Task: estimate the r²SCAN result for cubic MgHfIrGa (F-43m, No. 216).
Answer: 5d-projected local density of states at the Fermi level per eV per hafnium atom 0.76, 5d-projected local density of states at the Fermi level per eV per iridium atom 0.49, 4s-projected local density of states at the Fermi level per eV per gallium atom 0.061 and 4p-projected local density of states at the Fermi level per eV per gallium atom 0.16

Task: estimate the GGA-PBEsol result for monoclinic LaCoNiGa₅ (C2, No. 5).
Answer: DOS within ~0.4 eV of EF 0.422 states/eV per atom

Task: estimate the r²SCAN result for hexagonal UCoAl₄ (P-62m, No. 189).
Answer: modulus of the U atomic spin moment with SO coupling 1.84 μB

Q: What does r²SCAN give for monoclinic Co₄Au₂Si₇ (C2/m, No. 12)?
A: The 3d-projected local density of states at the Fermi level per eV per cobalt atom is 0.72, the 5d-projected local density of states at the Fermi level per eV per gold atom is 0.13 and the 3p-projected local density of states at the Fermi level per eV per silicon atom is 0.28.

Task: estimate the r2SCAN+rVV10 result for monoclinic C₁₅H₁₇NO₂S (P2₁, No. 4).
Answer: E above hull 168 meV/atom, cohesive energy of the solid 4.84 eV atom⁻¹ and mass density 1.40 g/cm³

Task: estimate the HSE result for the Li_{Zn} defect in wurtzite zinc monoxide (P6₃mc, No. 186) (remark: a level of Li_Zn(0) may be missing; Li_Zn probably holds its hole too weakly here).
Answer: net magnetic moment of the defect with charge 0 1 μB

Task: estimate the r²SCAN result for hexagonal CaRh₆P₄ (P-6m2, No. 187).
Answer: longitudinal wave velocity 5.92 km/s, shear-wave speed cs 2.68 km/s, average acoustic velocity 3.02 km/s and Debye temperature 372 K

Task: estimate the r2SCAN and r2SCAN+rVV10 result for MgHgCd2Se4 (I-42m).
Answer: high-frequency dielectric constant 6.50, ε0 − ε∞ 4.57, optical index n 2.55, birefringence 0.011, normal-incidence reflectance below the band gap 0.190 and electronic polarizability αe 34.5 Å³ per formula unit

Task: estimate the r2SCAN shifted to the HSE06 gap result for monoclinic Ca₂CeF₈ (C2/m, No. 12).
Answer: static index of refraction (electronic only) 1.64, high-frequency dielectric constant 2.70, refractive index at a wavelength of 589 nm 1.67, long-wavelength refractive-index anisotropy 0.068, birefringence at 589 nm 0.077 and Abbe's number 30

Q: What does HSE give for C3H3LiMnO6 (P213)?
A: The computed energy band gap is 4.90 eV.

Task: estimate the evGW0@r2SCAN result for Ba2ScO3Cl (P4/nmm).
Answer: computed energy band gap 5.00 eV

Task: estimate the r²SCAN result for ScZnGe (P63/mmc).
Answer: phonon cutoff energy 34 meV

Q: What does r²SCAN give for monoclinic Ra₃PbO₄ (C2/m, No. 12)?
A: The mean atoms-in-molecules (AIM) charge on Ra is 1.55 e, the mean atoms-in-molecules (AIM) charge on Pb is 1.05 e and the mean atoms-in-molecules (AIM) charge on O is -1.42 e.

Q: What does r2SCAN+U+rVV10 give for monoclinic Mn₂VI₆ (C2/m, No. 12)?
A: The E_exf per unit area is 13.0 meV/Å², the exfoliation energy is 64 meV/atom and the monolayer ionization energy is 5.77 eV.

Q: What does r2SCAN with spin–orbit coupling give for holes in the valence band of monoclinic HfZrS₆ (Pm, No. 6)?
A: The thermopower at 900 K for a doping level of 1e+18 cm⁻³ is 765 μV K⁻¹, the thermopower at 900 K for a doping level of 1e+19 cm⁻³ is 573 μV K⁻¹, the thermopower at 900 K for a doping level of 1e+20 cm⁻³ is 376 μV K⁻¹ and the thermopower at 900 K for a doping level of 1e+21 cm⁻³ is 190 μV K⁻¹.

Q: What does r²SCAN give for monoclinic Sc₂Zr₃Al₃ (Pm, No. 6) (remark: metallic, and in good metals electrons carry most of the heat)?
A: The bulk modulus divided by modulus of rigidity is 2.13, the longitudinal wave velocity is 5.68 km/s, the shear-wave speed cs is 3.05 km/s, the average acoustic velocity is 3.40 km/s, the Debye temperature is 370 K and the minimum lattice thermal conductivity κ_min is 0.87 W/m-K.

Task: estimate the r²SCAN result for cubic GdCu₄Au (F-43m, No. 216).
Answer: normalized volume derivative of the magnetic moment, (V/M)(dM/dV) 0.11

Q: What does r2SCAN+U give for trigonal Ba₃Ti₂NbO₉ (P-3m1, No. 164)?
A: The main component Vzz of the EFG tensor at Nb is -0.23 ×10²¹ V/m², the asymmetry parameter of the electric field gradient at Nb is 0.00, the absolute value of eQV_zz/h at the niobium nucleus is 1.78 MHz and the frequency of the uppermost Nb NQR line is 0.297 MHz.

Q: What does r2SCAN with spin–orbit coupling give for Sn2P2S6 (Pc)?
A: The energy separation of the spin-split valence bands is 7 meV and the spin splitting of the conduction band is 18 meV.

Q: What does LDA give for Fe2Pd5Pt (I4/mmm)?
A: The computed energy band gap is 0.00 eV.

Task: estimate the r²SCAN result for orthorhombic SrB₅O₇F₃ (Cmc2₁, No. 36) (temperature: 300 K).
Answer: third-order force as a percentage of the second-order force for classical thermal displacements 12

Task: estimate the r²SCAN result for NiCuIn4 (I4/mcm).
Answer: bulk resistivity times mean free path along the axis where the product is largest 12.1 ×10⁻¹⁶ Ω m²

Q: What does HSE give for interstitial Ta in cubic Sc2O3 (Ia-3)?
A: The E(4+/5+) - E_VBM is 2.65 eV, the E_CBM - E(4+/5+) is 3.07 eV, the E(3+/4+) - E_VBM is 3.26 eV, the E_CBM - E(3+/4+) is 2.45 eV, the E(2+/3+) - E_VBM is 3.48 eV and the E_CBM - E(2+/3+) is 2.24 eV.

Task: estimate the r2SCAN+U result for the (110) surface of triclinic CaVO₃ (P-1, No. 2) (O termination above O and Ca, from the bulk band edges).
Answer: surface electron affinity 2.74 eV